When ordered MgS0.4Se0.2Te0.4 (Cm) is calculated with PBEsol+D3(BJ), the conventional cell volume (20 atoms) is 534.9 Å³ and the volume per atom is 26.75 Å³.